Calculated properties

| Crystal | Space group | Theory | Result | experiment |
|---|---|---|---|---|
| MnIr3 | Pmmn | r²SCAN | convex hull distance ΔE_hull 58 meV per atom; cohesive energy 6.34 eV per atom; DOS at the Fermi level 1.02 per eV per atom; Sommerfeld constant without mass enhancement 9.68 mJ/(mol K²); crystallographic density Dx 18.84 g/cm³; formation energy per atom including spin-orbit coupling -0.200 eV per atom | - |
| Zn4Cu | I4/m, #87 | r²SCAN | convex hull distance ΔE_hull 46 meV per atom; cohesive energy 1.98 eV per atom; DOS at the Fermi level 0.26 per eV per atom; Sommerfeld constant without mass enhancement 3.10 mJ/(mol K²); crystallographic density Dx 8.12 g/cm³ | - |
| Ga3CoTi12 | Pmm2, #25 | r²SCAN | convex hull distance ΔE_hull 74 meV per atom; cohesive energy 4.58 eV per atom; DOS at the Fermi level 0.99 per eV per atom; Sommerfeld constant without mass enhancement 37.3 mJ/(mol K²); crystallographic density Dx 5.48 g/cm³ | - |
| CrP4 | C2/m, #12 | r²SCAN | convex hull distance ΔE_hull 10 meV per atom; cohesive energy 3.71 eV per atom; DOS at the Fermi level 0.24 per eV per atom; Sommerfeld constant without mass enhancement 2.85 mJ/(mol K²); crystallographic density Dx 3.61 g/cm³ | - |
| Al4Ga2Ag5 | C2/m, #12 | r²SCAN | convex hull distance ΔE_hull 109 meV per atom; cohesive energy 3.06 eV per atom; DOS at the Fermi level 0.30 per eV per atom; Sommerfeld constant without mass enhancement 7.7 mJ/(mol K²); crystallographic density Dx 6.56 g/cm³ | - |
| Ir4La2SbAs3 | P-4m2, #115 | r²SCAN | convex hull distance ΔE_hull 91 meV per atom; cohesive energy 5.55 eV per atom; DOS at the Fermi level 0.44 per eV per atom; Sommerfeld constant without mass enhancement 10.5 mJ/(mol K²); crystallographic density Dx 11.9 g/cm³; formation energy per atom including spin-orbit coupling -0.788 eV per atom | - |
| LaZrNi4Ga2 | P-6m2 | r²SCAN | convex hull distance ΔE_hull 47 meV per atom; cohesive energy 4.75 eV per atom; DOS at the Fermi level 0.75 per eV per atom; Sommerfeld constant without mass enhancement 14.08 mJ/(mol K²); crystallographic density Dx 7.78 g/cm³ | - |
| Zn4Ga | R-3m | r²SCAN | convex hull distance ΔE_hull 58 meV per atom; cohesive energy 1.69 eV per atom; DOS at the Fermi level 0.29 per eV per atom; Sommerfeld constant without mass enhancement 3.35 mJ/(mol K²); crystallographic density Dx 7.31 g/cm³ | - |
| Co4Ni2Ir3 | C2/m | r²SCAN | convex hull distance ΔE_hull 59 meV per atom; cohesive energy 5.47 eV per atom; DOS at the Fermi level 1.00 per eV per atom; Sommerfeld constant without mass enhancement 21.24 mJ/(mol K²); crystallographic density Dx 14.19 g/cm³; formation energy per atom including spin-orbit coupling 0.037 eV per atom | - |
| AmOBr3 | C2/m, #12 | r²SCAN+rVV10 | convex hull distance ΔE_hull 238 meV per atom; cohesive energy 3.44 eV per atom; DOS at the Fermi level 0.63 per eV per atom; Sommerfeld constant without mass enhancement 7.40 mJ/(mol K²); crystallographic density Dx 6.08 g/cm³; formation energy per atom including spin-orbit coupling -1.543 eV per atom | - |
| Ga3RhNi12 | P4/mmm, #123 | r²SCAN | convex hull distance ΔE_hull 32 meV per atom; cohesive energy 4.56 eV per atom; DOS at the Fermi level 0.72 per eV per atom; Sommerfeld constant without mass enhancement 27.4 mJ/(mol K²); crystallographic density Dx 9.42 g/cm³ | - |
| GaPtU | P-62m, #189 | r²SCAN | convex hull distance ΔE_hull 0.0 meV per atom; cohesive energy 5.51 eV per atom; DOS at the Fermi level 0.60 per eV per atom; Sommerfeld constant without mass enhancement 4.23 mJ/(mol K²); crystallographic density Dx 13.97 g/cm³; formation energy per atom including spin-orbit coupling -0.860 eV per atom | Sommerfeld coefficient 72 mJ/(mol K²) (Fe2P type) |